DFT results

Formula	Space group	System	Method	Remark	Result
AgCuGa2Te2Se2	C2	-	r2SCAN + spin-orbit coupling	-	spin-orbit split-off energy 0.39 eV; valence-band spin splitting Δ_v 9 meV; valence-band spin-splitting coefficient α 0.63 eV Å; conduction-electron spin splitting 3 meV; k-linear conduction-band spin-splitting coefficient 0.40 eV Å
AgAuSe4	P2/c	at 300 K	r²SCAN	-	κ_L,a 1.5 W/(m·K); lattice contribution to the b-axis thermal conductivity 0.80 W/(m·K); κ_lat (c axis) 2.0 W/(m·K)
Ag2MgP2S6	C2/c	-	r2SCAN+rVV10	-	exfoliation energy per unit area 19.7 meV Å⁻²; exfoliation energy E_exf 62 meV per atom; depth of the monolayer valence band maximum below the vacuum level 6.40 eV; monolayer electron affinity χ 3.37 eV
CdS	R3m	-	r2SCAN + spin-orbit coupling	-	relaxation-time-normalized electrical conductivity of the undoped crystal at 900 K 0.00028 ×10¹⁸ per Ω m s
TiW2Mn	F-43m	double counting: fixed, bands: r2scan, kelvin: 600	r2SCAN+DMFT at 600 K with a fixed double counting	-	DMFT magnetic-ion character of the band-edge states (lesser of the two edge values, 0 if there is no gap or a broad band defines it) 0.00 %
melt-quenched amorphous silicon-selenium (9 at.% Si and 91 at.% Se)	-	-	r2SCAN+rVV10	a learned potential made the glass	density 4.001 g/cm³; Young's modulus 12.152 GPa; ⟨CN⟩ 2.173; mean bond length 2.339 angstrom; formation energy relative to the pure elements -0.037 eV atom⁻¹
indium(II) oxide	I4/mmm	-	r²SCAN	-	E_hull 0.0 meV per atom; E_coh 4.17 eV atom⁻¹; density 5.97 g/cm³
Zr4AlGe	I422	-	r²SCAN	-	reflectance at a wavelength of 450 nm 50 %; reflectance at a wavelength of 550 nm 49 %; reflectance at a wavelength of 633 nm 51 %; reflectance at a wavelength of 650 nm 51 %
HgZn10Tl	I4_1/amd	-	r²SCAN	-	E_form 0.0 eV atom⁻¹
Y2IrIn8	P4/mmm	-	r²SCAN	-	Re ε_r at 633 nm wavelength -3.9; dielectric loss factor ε″ at 633 nm wavelength 26
C7H8N2O8	P-1	-	r2SCAN+rVV10	-	electron effective mass at 7° from the b axis 2.6 m₀; CB effective mass m_e* at 7° from the a* direction 14 m₀
Cs4PrDy2BiSeS7	P3m1	-	r²SCAN	-	cell volume per atom 30 Å³ per atom
MgAu7Al2	I4/mmm	(110) surface, 6.4 Å film	HSE	-	electron work function 4.7 eV
AuTaWTe5	P63mc	-	r2SCAN+rVV10	-	density 9.41 g/cm³; decomposition energy (negative if stable) 123 meV per atom; E_coh 4.23 eV atom⁻¹; total DOS at the Fermi energy 0.41 per eV per atom
Ba2La2O2Se2S	C2/m	-	HSE	-	cell volume per atom 27 Å³ per atom
Cd3ZnS4	R3m	-	optB88-vdW	-	cell volume per atom 24 Å³ per atom